germanium-II / LDA / volume of the unit cell (4 atoms) 73.83 Å³